Calculated properties

| Compound | Space group | Case | Functional | Remark | Result | experiment |
|---|---|---|---|---|---|---|
| Tm2PbS4 | Pnma, no. 62 | - | r2SCAN | - | conduction-band effective mass along b 1.3 m₀; c-axis electron effective mass 1.9 m₀; electron m* (∥ a) 2.1 m₀ | - |
| Cs$_2$AgScI$_6$ | Fm$\bar{3}$m, No. 225 | - | r2SCAN+rVV10 shifted to the HSE06 gap | - | optical absorption edge at 10 μm⁻¹ (direct transitions only) 3.26 eV; direct contribution to the absorption coefficient at 589 nm 0.00 per μm; theoretical maximum power conversion efficiency of a 0.5 μm thick solar cell from direct absorption 2.8 % | - |
| CdHgZn2S4 | I-42m | - | Stillinger-Weber (force field) | - | bulk elastic modulus 76 GPa | - |
| gadolinium/silicon(110) Schottky contact | - | - | r2SCAN with HSE06 band edges | 4f levels left out | n-type Schottky barrier height 0.401 eV; p-type Schottky barrier height 0.718 eV | Gd on Si: Schottky barrier for electrons = 0.37 eV (n-type; contact is a silicide of the listed metal) |
| Cs$_4$B$_6$Bi$_5$Sb$_6$ | R3, No. 146 | - | Boltzmann equation in r2SCAN | - | mean relative phonon linewidth at 300 K (r2SCAN) 3.6 % | - |
| α-In$_2$Se$_3$ monolayer (tetrahedral indium down) supported on ruthenium(10$\bar{1}$1) | - | - | r2SCAN+rVV10 | the sheet didn't stay whole | work of separation without relaxation 3.507 J m⁻²; out-of-plane spacing between the 2D layer and the electrode 1.917 Å; contact work function 5.119 eV; vacuum level change (sheet-covered minus bare surface) 0.233 eV | - |
| FrRbAg$_2$Te$_2$ | P$\bar{3}$m1, No. 164 | at p = 1.5 GPa | HSE06 | - | relative change in volume ΔV/V$_0$ -5.983 % | - |
| Ba2InTiO6 | Fm-3m | - | r2SCAN | - | Drude plasma energy ħΩ_p 1.85 eV; rms band velocity at the Fermi level 1.75 ×10⁵ m/s; product of electrical resistivity ρ and carrier mean free path λ 26.4 ×10⁻¹⁶ Ω m²; spin polarisation of the current -100 % | - |